DFT results

r2SCAN gives BaAg2HfS4 (space group I222) a n (E ∥ a) of 2.514, a n$_{b}$ of 2.489 and a refractive index for light polarized along the c axis of 2.421. r2SCAN predicts that Bi$_{2}$MgSr$_{2}$ (space group #36) has a n (E ∥ a) of 3.181, a n$_{b}$ of 3.136 and a refractive index for light polarized along the c axis of 3.141. r2SCAN and r2SCAN+rVV10 gives BaSe$_{2}$S (space group #113) an ordinary index of refraction n$_{o}$ (E ⊥ c) of 2.593 and a refractive index for light polarized along the c axis of 2.410. r2SCAN gives KCaCO$_{3}$F (space group #187) an ordinary index of refraction n$_{o}$ (E ⊥ c) of 1.564 and a refractive index for light polarized along the c axis of 1.448. r2SCAN gives K$_{3}$LaAs$_{2}$O$_{8}$ (space group #4) a RI for light linearly polarised in the direction θ = 87° (from z), φ = 180° (from x) of 1.666, a n$_{b}$ of 1.714 and a RI for light linearly polarised in the direction θ = 3° (from z), φ = 0° (from x) of 1.716. r2SCAN gives ScZn$_{2}$BiO$_{6}$ (space group #146) an ordinary index of refraction n$_{o}$ (E ⊥ c) of 2.259 and a refractive index for light polarized along the c axis of 2.217. r2SCAN gives VBO4 (space group I-4) an ordinary index of refraction n$_{o}$ (E ⊥ c) of 1.847 and a refractive index for light polarized along the c axis of 1.858.